DFT results

| Compound | Symmetry | Theory | Result |
|---|---|---|---|
| InAg₅Au₄ | C2/m | r²SCAN | unit cell volume (20 atoms) 355.2 Å³; volume per atom 17.76 Å³ |
| diamond-cubic germanium | Fd3̄m | GGA-PBE | unit-cell volume (8 atoms) 191.2 Å³ |